First-principles data

crystal  symmetry  functional  remark  result  experiment
(H5O2)(BF4)  P21/c, #14  r2SCAN+rVV10  -  energy above hull 0.0 meV/atom; cohesive energy 4.17 eV/atom; density 1.96 g/cm³  -
MgTiTeO6  P-31c, #163  r2SCAN  -  energy above hull 54 meV/atom; cohesive energy 5.11 eV/atom; density 4.88 g/cm³; formation energy with spin-orbit coupling -2.247 eV/atom  -
NaBi3O2(AsO4)2  P1, #1  r2SCAN  -  energy above hull 0.0 meV/atom; cohesive energy 4.12 eV/atom; density 6.75 g/cm³; formation energy with spin-orbit coupling -1.395 eV/atom  -
Tm2CrS4  Pca21, #29  r2SCAN  4f levels left out  energy above hull 25 meV/atom; density 6.00 g/cm³; net moment without 4f moments 0.00 μB per formula unit  -
ZnMnSnO4  P4122  r2SCAN+U  -  energy above hull 98 meV/atom; density 6.00 g/cm³; formation energy with spin-orbit coupling -1.805 eV/atom  -
Cu4Sn7S16  R3m, #160  r2SCAN  -  energy above hull 13 meV/atom; cohesive energy 3.63 eV/atom; density 4.64 g/cm³; formation energy with spin-orbit coupling -0.452 eV/atom  Cu4Sn7S16 (trigonal, R-3m): density 4.697 g/cm³ (single crystal, calculated from X-ray cell)
Fe2PdBr8  C2/m  r2SCAN+U+rVV10  -  energy above hull 67 meV/atom; density 4.22 g/cm³  -
Rb2AgICl4  C2/c, #15  r2SCAN+rVV10  -  energy above hull 125 meV/atom; cohesive energy 2.74 eV/atom; density 3.25 g/cm³; formation energy with spin-orbit coupling -1.301 eV/atom  -
HfSnMoO6  P42nm  r2SCAN  -  energy above hull 97 meV/atom; cohesive energy 6.08 eV/atom; density 7.47 g/cm³; formation energy with spin-orbit coupling -2.492 eV/atom  -
Sr2EuCu2NbO8  I4/mcm  r2SCAN+U  -  energy above hull 0.0 meV/atom; density 6.42 g/cm³  -
Cm2PoO2  I4/mmm  r2SCAN  -  energy above hull 0.0 meV/atom; cohesive energy 6.03 eV/atom; density 11.53 g/cm³; net moment 0.00 μB per formula unit; formation energy with spin-orbit coupling -2.882 eV/atom  -
cubic SnO2  Pa-3, #205  r2SCAN  -  energy above hull 99 meV/atom; cohesive energy 4.75 eV/atom; density 7.54 g/cm³; formation energy with spin-orbit coupling -1.762 eV/atom  SnO2 (P42/mnm): cohesive energy 1381.1 kJ/mol (enthalpy of atomisation at 298.15 K), formation enthalpy -577.6 kJ/mol (298 K); SnO2 (tetragonal, P42/mnm): density 7 g/cm³